According to PBEsol, a BaMgPdAl(112̄0) slab in R3m (11.2 Å thick) has a density of states N(E) averaged over approximately EF ± 0.2 eV of 0.786 states/eV per atom.

At the LAK level, W₂Rh₂CuAl₃ in P4mm (keeping the W₂Ag₂CuAl₃ lattice) shows a density of states N(E) averaged over approximately EF ± 0.2 eV of 0.498 states/eV per atom.

According to PBEsol, RbIn₂TiCl₆ in R3 has a density of states N(E) averaged over approximately EF ± 0.2 eV of 0.667 states/eV per atom, a spin polarization near EF of 100 % and a largest atomic spin magnetic moment of 0.872 μB.

According to v2-sregTM, a RuPt₅(101) slab in P4/mmm (8.0 Å thick) has a density of states N(E) averaged over approximately EF ± 0.2 eV of 1.474 states/eV per atom.